LaAgMgIn$_{4}$ [No. 123]; SOGGA; unit cell volume (7 atoms) 169.9 Å³